Calculated properties

DFT-PBE predicts that Ga<sub>2</sub>AlN<sub>3</sub> [P3m1, #156] has a volume of the conventional unit cell (6 atoms) of 68.33 Å³.

PET-OMAD-S (machine-learned potential) predicts that chalcopyrite silver aluminum telluride has a volume of the conventional unit cell of 480.2 Å³ and a number of formula units Z of 4.